[r2SCAN meta-GGA] CaMg₂AsP [P3m1, #156], at 300 K: phonon thermal conductivity in the a direction inside one 100 nm grain = 4.7 W/m·K, intragrain lattice thermal conductivity along b for a grain size of 100 nm = 4.7 W/m·K, c-axis lattice thermal conductivity of a single 100 nm grain = 3.1 W/m·K
[r2SCAN+rVV10] BaIn₂Te₄ [P4/nbm, #125], at 300 K: phonon thermal conductivity in the a direction inside one 100 nm grain = 0.88 W/m·K, intragrain lattice thermal conductivity along b for a grain size of 100 nm = 0.88 W/m·K, c-axis lattice thermal conductivity of a single 100 nm grain = 1.5 W/m·K
[r2SCAN meta-GGA] langasite-type Sr₃Ga₃NbSi₂O₁₄, at 300 K: phonon thermal conductivity in the a direction inside one 100 nm grain = 1.4 W/m·K, intragrain lattice thermal conductivity along b for a grain size of 100 nm = 1.4 W/m·K, c-axis lattice thermal conductivity of a single 100 nm grain = 2.1 W/m·K
[r2SCAN+rVV10] BaAu₂SnS₄ [I222, #23], at 600 K: phonon thermal conductivity in the a direction inside one 100 nm grain = 0.77 W/m·K, intragrain lattice thermal conductivity along b for a grain size of 100 nm = 0.32 W/m·K, c-axis lattice thermal conductivity of a single 100 nm grain = 0.52 W/m·K
[r2SCAN+rVV10] AgCuZnSiTe₄ [I4̄, #82], at 300 K: phonon thermal conductivity in the a direction inside one 100 nm grain = 1.8 W/m·K, intragrain lattice thermal conductivity along b for a grain size of 100 nm = 1.8 W/m·K, c-axis lattice thermal conductivity of a single 100 nm grain = 1.2 W/m·K
[r2SCAN+U] HfVO₄ [P2/c, #13], at 300 K: phonon thermal conductivity in the a direction inside one 100 nm grain = 5.4 W/m·K, intragrain lattice thermal conductivity along b for a grain size of 100 nm = 4.4 W/m·K, c-axis lattice thermal conductivity of a single 100 nm grain = 6.2 W/m·K
[r2SCAN meta-GGA] Zn₂GeSiAs₄ [I4̄2m, #121], at 300 K: phonon thermal conductivity in the a direction inside one 100 nm grain = 9.5 W/m·K, intragrain lattice thermal conductivity along b for a grain size of 100 nm = 9.5 W/m·K, c-axis lattice thermal conductivity of a single 100 nm grain = 6.7 W/m·K
[r2SCAN meta-GGA] orthorhombic Ca2Si [Pnma], at 300 K: phonon thermal conductivity in the a direction inside one 100 nm grain = 1.9 W/m·K, intragrain lattice thermal conductivity along b for a grain size of 100 nm = 2.0 W/m·K, c-axis lattice thermal conductivity of a single 100 nm grain = 2.0 W/m·K
[r2SCAN meta-GGA] Ba₂Mg₂CuP₃ [P6₃/mmc, #194], at 300 K: phonon thermal conductivity in the a direction inside one 100 nm grain = 2.6 W/m·K, intragrain lattice thermal conductivity along b for a grain size of 100 nm = 2.6 W/m·K, c-axis lattice thermal conductivity of a single 100 nm grain = 1.2 W/m·K
[r2SCAN+rVV10] CdS [P6₃mc, #186], at 300 K: phonon thermal conductivity in the a direction inside one 100 nm grain = 4.8 W/m·K, intragrain lattice thermal conductivity along b for a grain size of 100 nm = 4.8 W/m·K, c-axis lattice thermal conductivity of a single 100 nm grain = 3.6 W/m·K
[r2SCAN+rVV10] Mg₂Ga₂S₅ [P3̄m1, #164], at 300 K: phonon thermal conductivity in the a direction inside one 100 nm grain = 9.2 W/m·K, intragrain lattice thermal conductivity along b for a grain size of 100 nm = 9.2 W/m·K, c-axis lattice thermal conductivity of a single 100 nm grain = 0.77 W/m·K
[r2SCAN meta-GGA] Gd₂ZrO₅ [Cmcm, #63], at 300 K: phonon thermal conductivity in the a direction inside one 100 nm grain = 6.5 W/m·K, intragrain lattice thermal conductivity along b for a grain size of 100 nm = 3.8 W/m·K, c-axis lattice thermal conductivity of a single 100 nm grain = 6.0 W/m·K